1. BaTi2PdAs4 (P-1): r2SCAN meta-GGA cell volume V 1325 Å³, number of formula units Z 8, volume per atom 20.71 Å³
2. V₆₄MoSi₃₁C₃₂ (P6̄m2): r2SCAN meta-GGA unit cell volume 1435 Å³, number of formula units Z 1